First-principles data

According to SevenNet-l3i5 (machine-learned potential), Ta2Ga2O2BrCl7 (space group P1) (remark: doubtful: it includes the strain energy of another functional's geometry) has a mixing energy relative to TaGaOCl4 and TaGaOBr4 in the C2 structure of -3.921 meV atom⁻¹.